Within DFT-PBEsol, CsSr3Pd8Ge2As6 (P4/mmm) is found to have a conventional cell volume of 416.4 Å³, a number of formula units Z of 1 and a volume per atom of 20.82 Å³.
Within DFT-PBE, Mo5Ag (P2/m) is found to have a conventional cell volume of 96.62 Å³ and a number of atoms in the cell of 6.
Within DFT-PBEsol, InAsO4 (indium orthoarsenate) (Cmmm) is found to have a unit cell volume of 133.0 Å³ and a number of atoms in the cell of 12.
α-lithium metaborate was studied in MS2, where its volume of the conventional unit cell equals 147.7 Å³ and its number of atoms in the cell equals 16.
MgCd3Zn2O6 (P3m1) was studied in MACE-MPA-0 (machine-learned potential), where its volume of the unit cell equals 140.9 Å³ and its number of formula units Z equals 1.
HfRuP (P-62m) was studied in DFT-r2SCAN, where its volume of the conventional unit cell (9 atoms) equals 134.0 Å³ and its volume per atom equals 14.89 Å³.
LaFCl2 (Cmcm) was studied in SevenNet-0+D3(BJ) (machine-learned potential), where its volume of the conventional unit cell equals 379.6 Å³ and its number of atoms in the cell equals 16.
Hg2Br2ClF (Cm) was studied in r²SCAN+rVV10, where its cell volume (12 atoms) equals 313.4 Å³.
Ti4CoNi3Si4 (Pm) was studied in DFT-PBEsol, where its cell volume equals 153.0 Å³ and its number of formula units Z equals 1.
Within revPBE, Cd5SeTe4 (C2/m) is found to have a unit cell volume (20 atoms) of 560.8 Å³ and a volume per atom of 28.04 Å³.
BaSr3O4 (Cmmm) was studied in PBEsol+D3(BJ), where its unit cell volume equals 277.1 Å³ and its number of atoms in the cell equals 16.
NaCl-type thallium monobromide was studied in optB88-vdW, where its conventional cell volume equals 298.9 Å³ and its number of formula units Z equals 4.